Calculated properties

We ran BSE on r2SCAN on Hg2CdO2(SO4) (P-1) (element: O, site: O2) and found that its depth of the O K edge's first peak under the conduction band by the Bethe-Salpeter equation is 0.2 eV and its linear dichroism of the O K edge is 5.46 Mb.